Calculated properties

According to r²SCAN, Al5Si (space group P4/mmm) has a phonon-limited resistivity at 300 K along the best direction in r2SCAN of 4.71 μΩ cm, a ratio of the highest to the lowest resistivity by direction in r2SCAN of 1.01, a phonon-limited resistivity at 77 K by Ziman's formula in r2SCAN of 0.69 μΩ cm, a rise of the phonon-limited resistivity with temperature at 300 K in r2SCAN of 0.373 % per K, a Drude lifetime of the electrons at 300 K in r2SCAN of 7.6 fs and a plasma energy in r2SCAN of 11.63 eV. According to r²SCAN, Nd5Mg2 (space group C2/c) has a phonon-limited resistivity at 300 K along the best direction in r2SCAN of 335.03 μΩ cm.